Task: estimate the PET-OMat-S (machine-learned potential) result for hexagonal IrMo₂ (No. 187).
Answer: volume of the conventional unit cell (Z = 2) 92.26 Å³

Q: What does LDA give for monoclinic Zn₃Mg₃GeO₈ (No. 12)?
A: The volume of the conventional unit cell (Z = 2) is 296.8 Å³.

Q: What does r2SCAN+rVV10 give for CsAgI2Br6 (P1)?
A: The volume of the conventional unit cell (Z = 1) is 365.6 Å³.

Task: estimate the PBEsol result for monoclinic InZnMg₃ (No. 12).
Answer: volume of the conventional unit cell (20 atoms) 410.7 Å³

Task: estimate the r2SCAN result for hexagonal Laves phase Os₂Tb.
Answer: volume of the conventional unit cell (12 atoms) 214.8 Å³ and volume per atom 17.90 Å³

Q: What does PBE give for β-NiZn (Pm-3m)?
A: The volume of the conventional unit cell (Z = 1) is 24.12 Å³.

Q: What does r2SCAN+rVV10 give for monoclinic Sb₂AsS₂ (No. 12)?
A: The volume of the conventional unit cell is 490.8 Å³, the number of formula units Z is 4 and the volume per atom is 24.54 Å³.

Q: What does r2SCAN give for CuCd2GaS4 (Pmn21)?
A: The volume of the conventional unit cell (16 atoms) is 349.6 Å³.

Task: estimate the MACE-MPA-0 (machine-learned potential) result for LiY2AuO2Te2 (P-4m2).
Answer: volume of the conventional unit cell 161.0 Å³ and number of atoms in the cell 8

Task: estimate the HSE06 result for tetragonal ZrSiSe₄ (No. 88).
Answer: volume of the conventional unit cell 525.4 Å³, number of formula units Z 4 and volume per atom 21.89 Å³

Q: What does PBEsol give for orthorhombic Ir₆Hf₃TiY₂ (No. 71)?
A: The volume of the conventional unit cell (24 atoms) is 414.5 Å³ and the volume per atom is 17.27 Å³.

Q: What does r2SCAN+U give for Fe₂O₄B warwickite (No. 14)?
A: The volume of the conventional unit cell (Z = 4) is 278.9 Å³.